First-principles data

Compound	Symmetry	Theory	CP (r²SCAN+U, T = 300 K) [J/(mol K)]
NiHfF6	R-3	r²SCAN+U, quasi-harmonic to first order, at constant pressure, with the electrons' part, if any	170.4